We ran r2SCAN+rVV10 on La2SiO5(10-1) (P21/c)/TeO2(100) (P41212) and found that its work of separation is 0.77 J/m², its shortest distance across is 2.13 Å and its interface dipole is 0.09 eV.
We ran r2SCAN+rVV10 on WC(11-20) (P-6m2)/Mo3Ga(110) (Pm-3n) and found that its work of separation is 5.36 J/m², its shortest distance across is 1.94 Å and its contact potential is 0.84 eV.
When Rh(100) (Fm-3m)/SrAgP(10-10) (P63/mmc) is calculated with r2SCAN+rVV10 (remark: this method failed a lab check: work of separation), the work of separation is 2.73 J/m².
We ran r2SCAN+rVV10 on Ca(111)/LaScO3(100) (orthorhombic perovskite type) (remark: this method failed a lab check: a work of adhesion's change between two substrates) and found that its work of separation is 1.25 J/m², its work of adhesion (at most twice the metal's surface energy) is 1.12 J/m² and its contact angle is 0 degrees.
We ran r2SCAN+rVV10 on P-6m2 MoP(10-11) on P63/mmc NiAs(10-10) and found that its work of separation is 2.05 J/m², its shortest distance across is 2.22 Å and its contact potential is -0.38 eV.
When CuI(110) (F-43m)/SiC(110) (F-43m) is calculated with r2SCAN+rVV10, the work of separation is 1.12 J/m², the shortest distance across is 1.94 Å and the interface dipole is -0.798 eV.
When Na(110) (Im-3m)/YbHg(110) (Pm-3m) is calculated with r2SCAN+rVV10, the work of separation is 0.886 J/m², the shortest distance across is 3.22 Å and the contact potential is -0.500 eV.
When Cu3Al(001) (Pmmn)/K2PdCl4(111) (P4/mmm) is calculated with r2SCAN+rVV10 (remark: this method failed a lab check: work of separation), the work of separation is 0.95 J/m².
When RuAl(111) (Pm-3m)/ZnS(0001)A (P63mc) [4H polytype] is calculated with r2SCAN+rVV10 (remark: this method failed a lab check: work of separation), the work of separation is 2.29 J/m².
When TaN(10-10) (P-6m2)/PbS(100) (Fm-3m) is calculated with r2SCAN+rVV10 (remark: this method failed a lab check: work of separation), the work of separation is 0.78 J/m².
We ran r2SCAN+rVV10 on TiSi2(111) (Fddd)/MgSb2O6(100) (P42/mnm) (remark: this method failed a lab check: work of separation) and found that its work of separation is 2.49 J/m².
We ran r2SCAN+rVV10 on BN(0001) (P63/mmc)/Bi2Se3(0001) (R-3m) and found that its work of separation is 0.29 J/m², its shortest distance across is 3.49 Å and its interface dipole is -0.23 eV.
We ran r2SCAN+rVV10 on AgMg(110)/ZnTiO3(0001) (ilmenite type) (remark: this method failed its lab check) and found that its work of separation is 1.68 J/m², its work of adhesion (at most twice the metal's surface energy) is 1.68 J/m² and its contact angle is 57 degrees.
When PtCoO2(0001) (R-3m)/Tb(10-10) (P63/mmc), fit 4 is calculated with r2SCAN+rVV10, the work of separation is 6.42 J/m², the shortest distance across is 2.69 Å and the contact potential is 1.88 eV.
We ran r2SCAN+rVV10 on Cmc21 Bi2SiO5(110) on I-42d MgGeP2(110) and found that its work of separation is 1.42 J/m², its shortest distance across is 1.87 Å and its interface dipole is -2.00 eV.
When AuSn(10-10) (P63/mmc)/Mo2N(001) (I41/amd) is calculated with r2SCAN+rVV10, the work of separation is 2.30 J/m², the shortest distance across is 2.62 Å and the contact potential is 0.655 eV.
We ran r2SCAN+rVV10 on Au(001)/ZrSiO4(100) (zircon type) (remark: this method failed a lab check: a work of adhesion's change between two substrates) and found that its work of separation is 0.72 J/m², its work of adhesion (at most twice the metal's surface energy) is 0.72 J/m² and its contact angle is 119 degrees.
When CaSe(100) (Fm-3m)/BaCu2Se2(100) (Pnma) is calculated with r2SCAN+rVV10, the work of separation is 0.876 J/m², the shortest distance across is 2.34 Å and the interface dipole is -1.10 eV.
When RbF(100) (Fm-3m)/BaMoO4(001) (I41/a) is calculated with r2SCAN+rVV10, the work of separation is 0.519 J/m², the shortest distance across is 2.63 Å and the interface dipole is -1.56 eV.
When Ti5Si4(001) (P41212)/Ta4AlC3(0001) (P63/mmc) is calculated with r2SCAN+rVV10, the work of separation is 3.75 J/m², the shortest distance across is 2.46 Å and the contact potential is -0.54 eV.
When BaAl2O4(0001) (P6322)/MnTiO3(0001) (R-3) is calculated with r2SCAN+rVV10, the work of separation is 2.62 J/m², the shortest distance across is 2.10 Å and the interface dipole is 0.455 eV.
We ran r2SCAN+rVV10 on Os(0001)/YPO4(100) (zircon type) (remark: this method failed a lab check: a work of adhesion's change between two substrates) and found that its work of separation is 0.87 J/m², its work of adhesion (at most twice the metal's surface energy) is 0.87 J/m² and its contact angle is 140 degrees.
When MgGeAs2(001) (I-42d)/LaYO3(100) (Pnma) is calculated with r2SCAN+rVV10, the work of separation is 1.34 J/m², the shortest distance across is 1.95 Å and the interface dipole is 1.71 eV.
We ran r2SCAN+rVV10 on Mo(110) (Im-3m)/Y2SiO5(11-1) (C2/c) (remark: this method failed a lab check: work of separation) and found that its work of separation is 1.41 J/m².
When Pt(111) (Fm-3m)/MoO2(101) (P42/mnm) is calculated with r2SCAN+rVV10, the work of separation is 2.56 J/m² and the shortest distance across is 2.17 Å.
We ran r2SCAN+rVV10 on LaMg3(111) (Fm-3m)/RuTe2(111) (Pa-3) (remark: this method failed a lab check: work of separation) and found that its work of separation is 3.33 J/m².
When CoAsS(010) (Pca21)/LaCuO2(01-12) (R-3m) is calculated with r2SCAN+rVV10, the work of separation is 0.808 J/m², the shortest distance across is 2.06 Å and the interface dipole is 1.12 eV.
We ran r2SCAN+rVV10 on Fm-3m NaCl(100) on P4/nmm LaOBr(001) and found that its work of separation is 0.163 J/m², its shortest distance across is 3.28 Å and its interface dipole is 0.0909 eV.
We ran r2SCAN+rVV10 on ZrS(001) (P4/nmm)/Ag2ZnSnS4(001) (I-42m) (remark: this method failed a lab check: work of separation) and found that its work of separation is 0.46 J/m².
When Ni3P(110) (I-4)/TiO2(100) (P42/mnm) is calculated with r2SCAN+rVV10 (remark: this method failed a lab check: work of separation), the work of separation is 0.746 J/m².
We ran r2SCAN+rVV10 on InGaO3(0001) (P63/mmc)/CrBr3(0001) (R-3) and found that its work of separation is 0.206 J/m², its shortest distance across is 3.20 Å and its interface dipole is 0.149 eV.
We ran r2SCAN+rVV10 on Fm-3m Ag(110) on Pnma Ca3SiO(100) (remark: this method failed a lab check: work of separation) and found that its work of separation is 1.55 J/m².